DFT results

- NiPd₄AlAs (P4/mmm): DFT (r2SCAN) reflectivity for light of wavelength 450 nm 55 %, reflectivity for light of wavelength 550 nm 64 %, reflectivity for light of wavelength 633 nm 65 %, reflectivity for light of wavelength 650 nm 67 %
- Sr2Pt3AuGa4 (P-4m2): DFT (r2SCAN) reflectivity for light of wavelength 450 nm 61 %, reflectivity for light of wavelength 550 nm 65 %, reflectivity for light of wavelength 633 nm 66 %, reflectivity for light of wavelength 650 nm 65 %
- Ti4MoCo3 (P4/mmm): DFT (r2SCAN) reflectivity for light of wavelength 450 nm 55 %, reflectivity for light of wavelength 550 nm 53 %, reflectivity for light of wavelength 633 nm 53 %, reflectivity for light of wavelength 650 nm 53 %
- Co₅Zn₂AlB₂ (P4/mbm): DFT (r2SCAN) reflectivity for light of wavelength 450 nm 42 %, reflectivity for light of wavelength 550 nm 49 %, reflectivity for light of wavelength 633 nm 52 %, reflectivity for light of wavelength 650 nm 52 %
- PtAs (P-3m1): DFT (r2SCAN) reflectivity for light of wavelength 450 nm 64 %, reflectivity for light of wavelength 550 nm 58 %, reflectivity for light of wavelength 633 nm 52 %, reflectivity for light of wavelength 650 nm 52 %
- SrRuIrB₂ (I4̄m2): DFT (r2SCAN) reflectivity for light of wavelength 450 nm 30 %, reflectivity for light of wavelength 550 nm 35 %, reflectivity for light of wavelength 633 nm 33 %, reflectivity for light of wavelength 650 nm 33 %
- Ho₆Mn₂₃ (Fm3̄m): DFT (r2SCAN) reflectivity for light of wavelength 450 nm 45 %, reflectivity for light of wavelength 550 nm 53 %, reflectivity for light of wavelength 633 nm 55 %, reflectivity for light of wavelength 650 nm 55 %
- Sc₃Pt₂Zn₃ (P6̄2m): DFT (r2SCAN) reflectivity for light of wavelength 450 nm 52 %, reflectivity for light of wavelength 550 nm 59 %, reflectivity for light of wavelength 633 nm 55 %, reflectivity for light of wavelength 650 nm 57 %
- Ag5PSe6 (C2/m): DFT (r2SCAN) reflectivity for light of wavelength 450 nm 33 %, reflectivity for light of wavelength 550 nm 29 %, reflectivity for light of wavelength 633 nm 36 %, reflectivity for light of wavelength 650 nm 40 %
- ZrTiTe₄ (P2/m): r2SCAN+rVV10 reflectivity for light of wavelength 450 nm 35 %, reflectivity for light of wavelength 550 nm 30 %, reflectivity for light of wavelength 633 nm 39 %, reflectivity for light of wavelength 650 nm 41 %
- AgAu₇Zn₂ (I4/mmm): DFT (r2SCAN) reflectivity for light of wavelength 450 nm 59 %, reflectivity for light of wavelength 550 nm 83 %, reflectivity for light of wavelength 633 nm 85 %, reflectivity for light of wavelength 650 nm 86 %
- BaPuO₂ (R3̄m): r2SCAN+U reflectivity for light of wavelength 450 nm 19 %, reflectivity for light of wavelength 550 nm 28 %, reflectivity for light of wavelength 633 nm 40 %, reflectivity for light of wavelength 650 nm 42 %
- Sc4MgRh3 (P4/mmm): DFT (r2SCAN) reflectivity for light of wavelength 450 nm 38 %, reflectivity for light of wavelength 550 nm 34 %, reflectivity for light of wavelength 633 nm 43 %, reflectivity for light of wavelength 650 nm 46 %
- VFe₆Rh (P4/mmm): DFT (r2SCAN) reflectivity for light of wavelength 450 nm 56 %, reflectivity for light of wavelength 550 nm 57 %, reflectivity for light of wavelength 633 nm 59 %, reflectivity for light of wavelength 650 nm 59 %
- Ni2PdPtGe2 (P4mm): DFT (r2SCAN) reflectivity for light of wavelength 450 nm 48 %, reflectivity for light of wavelength 550 nm 53 %, reflectivity for light of wavelength 633 nm 53 %, reflectivity for light of wavelength 650 nm 53 %
- La2MnGa6 (Fm-3m): DFT (r2SCAN) reflectivity for light of wavelength 450 nm 60 %, reflectivity for light of wavelength 550 nm 54 %, reflectivity for light of wavelength 633 nm 57 %, reflectivity for light of wavelength 650 nm 58 %